We ran r²SCAN on TaNi12Ge3 (P4/mmm) and found that its plasma frequency is 2.15 eV, its v_F,rms is 3.04 ×10⁵ m/s, its product of resistivity and mean free path is 33.1 ×10⁻¹⁶ Ω m², its minimum plasma energy ħω_p is 1.19 eV, its maximum plasma frequency is 2.49 eV and its ρλ along the most favorable axis is 24.4 ×10⁻¹⁶ Ω m².
When FeMgP₂Ru (I4̄m2, No. 119) is calculated with r²SCAN, the plasma frequency is 2.55 eV, the v_F,rms is 2.66 ×10⁵ m/s, the product of resistivity and mean free path is 22.1 ×10⁻¹⁶ Ω m², the minimum plasma energy ħω_p is 2.41 eV, the maximum plasma frequency is 2.62 eV and the ρλ along the most favorable axis is 21.1 ×10⁻¹⁶ Ω m².
When V2RhAl2 (I4/mmm) is calculated with r²SCAN, the plasma frequency is 3.95 eV, the v_F,rms is 3.99 ×10⁵ m/s, the product of resistivity and mean free path is 13.6 ×10⁻¹⁶ Ω m², the minimum plasma energy ħω_p is 2.59 eV, the maximum plasma frequency is 4.48 eV and the ρλ along the most favorable axis is 10.8 ×10⁻¹⁶ Ω m².
We ran r²SCAN on Al₃AuY (Pnma, No. 62) and found that its plasma frequency is 3.28 eV, its v_F,rms is 5.29 ×10⁵ m/s, its product of resistivity and mean free path is 25.3 ×10⁻¹⁶ Ω m², its minimum plasma energy ħω_p is 2.44 eV, its maximum plasma frequency is 4.41 eV and its ρλ along the most favorable axis is 14.0 ×10⁻¹⁶ Ω m².